Nb<sub>2</sub>PtSe<sub>6</sub> [C2/m] / r²SCAN+rVV10 / cell volume: 399.4 Å³ / number of formula units Z: 2
LaTaO<sub>4</sub> [Cmc2<sub>1</sub>] / SevenNet-0 (machine-learned potential) / unit cell volume (24 atoms): 337.8 Å³ / volume per atom: 14.08 Å³
CaGeSn<sub>2</sub>O<sub>6</sub> [P4/mmm] / PBE / unit cell volume: 134.0 Å³ / number of formula units Z: 1
InGa<sub>4</sub>AlSb<sub>6</sub> [P3m1] / LDA / volume of the unit cell: 346.8 Å³ / number of formula units Z: 1
Hf<sub>2</sub>AlSi<sub>2</sub> [C2/m] / r²SCAN / volume of the unit cell (10 atoms): 165.9 Å³
FeCo<sub>4</sub>Ni<sub>3</sub> [P-4m2] / PBEsol / conventional cell volume: 83.80 Å³ / number of atoms in the cell: 8
NbW<sub>3</sub>Ni<sub>4</sub>Ge<sub>4</sub> [Pm] / r²SCAN / unit cell volume (12 atoms): 163.0 Å³ / volume per atom: 13.58 Å³
H4NiO2Br2 [C2/m] / LDA+U / conventional cell volume (18 atoms): 217.5 Å³
CdInGaSe2Te2 [C2] / OFR2 / cell volume (14 atoms): 424.6 Å³
NaRuO<sub>3</sub> [P2<sub>1</sub>/m] / PBEsol / unit-cell volume (Z = 2): 118.7 Å³ / volume per atom: 11.87 Å³
Hg<sub>3</sub>ZnS<sub>3</sub>Te [Pm] / r²SCAN / conventional cell volume (8 atoms): 212.1 Å³ / volume per atom: 26.51 Å³
MgHfGa<sub>2</sub> [P4/mmm] / LDA / unit cell volume: 67.03 Å³ / number of formula units Z: 1
C40 TaSi2 [P6422] / r²SCAN / unit cell volume (9 atoms): 129.9 Å³
MgBePb2As4 [I-4] / HSE12s / volume of the unit cell (Z = 2): 414.0 Å³
Cu2SiS3 [Cmc21] / PBEsol+D3 / unit-cell volume (Z = 4): 404.4 Å³ / volume per atom: 16.85 Å³
BaB<sub>4</sub>O<sub>6</sub>F<sub>2</sub> [P2<sub>1</sub>/c] / r²SCAN / unit-cell volume: 584.0 Å³ / number of atoms in the cell: 52 / volume per atom: 11.23 Å³
MgZrN<sub>2</sub> [I4<sub>1</sub>/amd] / r²SCAN / conventional cell volume: 183.0 Å³ / number of atoms in the cell: 16
CsBi2CuS4 [Cmc21] / r²SCAN+rVV10 / unit cell volume: 827.5 Å³ / number of atoms in the cell: 32
NiPtCuAl<sub>5</sub> [P4mm] / PBEsol / cell volume V (8 atoms): 111.1 Å³
CaZnAs [C2/m] / PBEsol / unit-cell volume (12 atoms): 264.5 Å³
Nb<sub>2</sub>CrRu [Fm-3m] / LDA / conventional cell volume: 232.5 Å³ / number of formula units Z: 4 / volume per atom: 14.53 Å³
La<sub>4</sub>PdPS<sub>2</sub> [P2/m] / r²SCAN / unit cell volume (Z = 1): 214.7 Å³
In<sub>2</sub>CS [I-42d] / OFR2 / cell volume V: 329.2 Å³ / number of atoms in the cell: 16
Cu<sub>3</sub>Pt<sub>3</sub>Ru<sub>4</sub>Ir<sub>2</sub>O<sub>24</sub> [Immm] / r²SCAN / volume of the conventional unit cell (72 atoms): 751.7 Å³ / volume per atom: 10.44 Å³